Calculated properties

CdTe0.4375S0.5625–Cd0.875Hg0.125Se heterointerface, strained to CdSe (001) | HSE06 + SOC | conduction band step from the first layer to the second layer -0.429 eV | valence band step from the second layer to the first layer 0.256 eV | calculated band gap E_g of the first layer 1.312 eV | calculated band gap E_g of the second layer 1.140 eV